First-principles data

Formula & Symmetry & Theory & Remark & Result \\
\hline
CoNiSn$_2$ & P4/mmm, tetragonal & DFT-r2SCAN & - & unit-cell volume (4 atoms) 61.21 Å³ \\
MnFe & P4/mmm, tetragonal & DFT-PBE & - & unit-cell volume 22.10 Å³; number of atoms in the cell 2 \\
FeSi-type CrGe & - & DFT-HSE06 & doubtful: the cell isn't fully relaxed & unit-cell volume (Z = 4) 111.2 Å³ \\
RbKCa2W2Re2O16 & P2 & DFT-r2SCAN & - & unit-cell volume 356.4 Å³; number of atoms in the cell 24; volume per atom 14.85 Å³ \\
NaRuO$_3$ & R$\bar{3}$m, rhombohedral & MACE-MPA-0 (machine-learned potential) & - & unit-cell volume (hexagonal axes, Z = 6) 411.1 Å³ \\
Rh$_2$B & Pnnm, orthorhombic & DFT-r2SCAN & - & unit-cell volume 71.58 Å³; number of atoms in the cell 6 \\
Sc$_2$ZrN & Immm, orthorhombic & DFT-r2SCAN & - & unit-cell volume 146.9 Å³; number of atoms in the cell 8 \\
RbLaSSe & R3m, rhombohedral & r2SCANh & - & unit-cell volume (hexagonal axes, 12 atoms) 389.7 Å³ \\
RbCsBr$_2$ & R$\bar{3}$m, rhombohedral & r2SCAN0+SOC & - & unit-cell volume (hexagonal axes) 537.3 Å³; number of formula units Z 3 \\
Cd$_3$ZnSe$_4$ & P3m1, trigonal & PET-MAD-S 1.6 (machine-learned potential) & - & unit-cell volume 218.2 Å³; number of atoms in the cell 8 \\
RaBiO2Br & Cmcm & r2SCAN+rVV10 & - & unit-cell volume (20 atoms) 479.6 Å³ \\
MnSi & Pm$\bar{3}$m, cubic & rSCAN & - & unit-cell volume (2 atoms) 21.40 Å³; volume per atom 10.70 Å³ \\
Rb$_2$AuH & R$\bar{3}$m, rhombohedral & MS1 & - & unit-cell volume (hexagonal axes, 12 atoms) 433.7 Å³; volume per atom 36.14 Å³ \\
Sc3Ni2Al4 & Cmcm & DFT-r2SCAN & - & unit-cell volume 1161 Å³; number of formula units Z 8 \\
Y$_3$Ni$_2$B$_6$ & Immm, orthorhombic & DFT-r2SCAN & - & unit-cell volume 258.7 Å³; number of formula units Z 2 \\
Ga$_2$ZrSe$_4$ & P3m1, trigonal & DFT-HSE06 & - & unit-cell volume 197.5 Å³; number of atoms in the cell 7 \\
Ag & Fm-3m & DFT-PBE & - & unit-cell volume 71.13 Å³; number of atoms in the cell 4 \\
A15 Nb$_3$Al & - & OFR2 & - & unit-cell volume 136.8 Å³; number of formula units Z 2; volume per atom 17.09 Å³ \\
PrPtPdGa & P6$_3$mc, hexagonal & PET-OMat-S (machine-learned potential) & - & unit-cell volume 164.4 Å³; number of atoms in the cell 8 \\
orthorhombic InVO$_4$ & - & r2SCAN+U & - & unit-cell volume (Z = 4) 325.4 Å³ \\
Rb2CaCl2I2 & I4/mmm & DFT-HSE06 & - & unit-cell volume 549.9 Å³; number of atoms in the cell 14 \\
Sc3TiSn2N2 & P3m1 & DFT-PBEsol & - & unit-cell volume 126.7 Å³; number of atoms in the cell 8 \\
W$_3$Cu$_2$Al$_4$ & C2/m, monoclinic & EAM (force field) & - & unit-cell volume (18 atoms) 292.5 Å³ \\
TmIr$_3$B$_2$ & P6/mmm, hexagonal & DFT-r2SCAN & - & unit-cell volume (Z = 1) 79.20 Å³ \\